DFT results

hybrid DFT (HSE06) gives a random solid solution of Zn0.743Cd0.257Se [F-43m] a theoretical band gap of 2.15 eV.
DFT (r2SCAN) gives Mg2VO3 [I4/mmm] a theoretical band gap of 1.38 eV.
DFT (r2SCAN) gives MgZr(BO3)2 [R-3] a theoretical band gap of 4.82 eV.
hybrid DFT (HSE06) gives MgPtCl6 [C2/m] a theoretical band gap of 2.49 eV.
hybrid DFT (HSE06) predicts that KCuSe3 [C2/c] has a theoretical band gap of 0.00 eV.
hybrid DFT (HSE06) gives Hf2(CN2)N2 [P-3m1] a theoretical band gap of 3.54 eV.
DFT (r2SCAN) gives Nb2Ni3Ge [P63/mmc] a theoretical band gap of 0.00 eV.
DFT (LDA) predicts that the (100) surface of AgCu5 [Cmmm] (10.9 Å film) has a theoretical band gap of 0.00 eV.